## Bi1 Sb1 Se1 Te2 (Pm)
PET-OMat-S+D3(BJ) (machine-learned potential) results
unit cell volume (10 atoms): 311.2 Å³

## Ga1 In1 Sb2 (P3m1)
DFT-PBEsol results
unit cell volume: 126.3 Å³
number of formula units Z: 1

## B1 In2 N6 Sc3 (P3m1)
PET-OMAD-S (machine-learned potential) results
unit cell volume: 128.0 Å³
number of atoms in the cell: 12

## In2 Sb1 Ti5 (Fmmm)
r²SCAN+rVV10 results
unit cell volume (Z = 8): 1205 Å³

## F3 H1 Mn2 (P2_1)
r²SCAN+U results
unit cell volume: 449.3 Å³
number of formula units Z: 6

## kesterite copper zinc germanium sulfide (I-4)
DFT (r2SCAN) results
unit cell volume: 296.5 Å³
number of formula units Z: 2

## Co3 Ni2 Ru5 (Amm2)
DFT-PBEsol results
unit cell volume: 237.3 Å³
number of atoms in the cell: 20
volume per atom: 11.86 Å³

## Li3 Mg1 (Fm-3m)
MEAM (force field) results
unit cell volume: 325.7 Å³
number of atoms in the cell: 16
volume per atom: 20.36 Å³